compound	symmetry	experiment	method	vibrational entropy (50 K) [J/(mol K)]	vibrational entropy (100 K) [J/(mol K)]	vibrational entropy (200 K) [J/(mol K)]	vibrational entropy (298 K) [J/(mol K)]	vibrational entropy (600 K) [J/(mol K)]	vibrational entropy (1000 K) [J/(mol K)]
rhombohedral GST-124 (GeSb2Te4)	#160	GeSb2Te4 (layered tetradymite-like, R-3m): standard entropy 308.25 J/(mol K) (298 K, silver-saturated, extrapolated from 455-505 K, EMF of galvanic cells)	r2SCAN+rVV10	65.1	153.3	263.9	331.8	452.9	541.8